DFT results

Task: estimate the r2SCAN result for Cr3Si-type Mo3Os.
Answer: superconducting pairing gap 3.2 meV, superconducting gap spread 29 %, superconducting London penetration depth 60 nm, coherence length in the superconducting state 11 nm, phonon-enhanced Sommerfeld coefficient 21 mJ/(K² mol of formula units) and electronic density of states N(E_F) for both spin directions 0.88 per eV per atom